First-principles data

PET-OMat-S (machine-learned potential) gives K₂MgZrSe₃S (space group P1) a unit cell volume (Z = 2) of 416.2 Å³ and a volume per atom of 26.01 Å³.